Simulation summary

1. Gd4FeO4Se4 (space group C2/m): r²SCAN maximum integrated spin magnetization within an atomic sphere 6.85 μ_B
2. TiV2O6 (space group No. 12): r2SCAN+U maximum integrated spin magnetization within an atomic sphere 0.72 μ_B